Calculated properties

According to r2SCAN+rVV10, C13H18N2O4 [Cc] has a unit cell volume (148 atoms) of 1299 Å³. According to r2SCAN+rVV10, chursinite (Hg3AsO4) has a cell volume (Z = 4) of 535.7 Å³ and a volume per atom of 16.74 Å³. At the r2SCAN+rVV10 level, ScSbSe3 [R3m] shows a unit cell volume (hexagonal axes, 15 atoms) of 382.3 Å³. According to PET-OMat-S (machine-learned potential), LaY5Sb6 [C2/m] has a unit cell volume (24 atoms) of 738.0 Å³. At the AM05 level, ScLi2RbAs2 [P-3m1] shows a cell volume V of 133.6 Å³ and a number of atoms in the cell of 6. At the SevenNet-l3i5 (machine-learned potential) level, Co4Pt4Ni5Rh [Pm] shows a conventional cell volume (Z = 1) of 179.0 Å³. At the PET-OMAD-S (machine-learned potential) level, MgPbSe2 [Pmn21] shows a unit cell volume (8 atoms) of 207.2 Å³. At the MACE-MPA-0 (machine-learned potential) level, GeTiO3 [R-3] shows a volume of the conventional unit cell (hexagonal axes, 30 atoms) of 440.1 Å³. At the r²SCAN level, Al3GaP2As2 [Amm2] shows a volume of the unit cell of 346.1 Å³, a number of formula units Z of 2 and a volume per atom of 21.63 Å³. At the BEEF-vdW level, H2Mg2O3 [P-3m1] shows a volume of the conventional unit cell (Z = 1) of 65.36 Å³. At the r²SCAN level, ZnC4H4O4 [C2] shows a unit cell volume of 273.1 Å³, a number of formula units Z of 2 and a volume per atom of 10.50 Å³. At the r²SCAN level, PuRb2F7 [C2/c] shows a cell volume of 648.4 Å³ and a number of atoms in the cell of 40. At the GGA-PBEsol level, CoTe5 [P2/m] shows a unit cell volume of 163.8 Å³, a number of formula units Z of 1 and a volume per atom of 27.29 Å³. At the GGA-PBEsol level, KHF2 (potassium hydrogen difluoride) [R-3m] shows a unit-cell volume (hexagonal axes) of 202.8 Å³, a number of atoms in the cell of 12 and a volume per atom of 16.90 Å³. According to r2SCAN+rVV10, AgSeH [Aem2] has a unit-cell volume of 240.0 Å³, a number of formula units Z of 4 and a volume per atom of 20.00 Å³. According to GGA-PBEsol, ScY3Sb3Te [Amm2] has a unit cell volume (16 atoms) of 441.0 Å³.